Q: What does PBEsol give for Be2HgZn2Te5 (I-4m2)?
A: The volume of the conventional unit cell (Z = 2) is 534.7 Å³.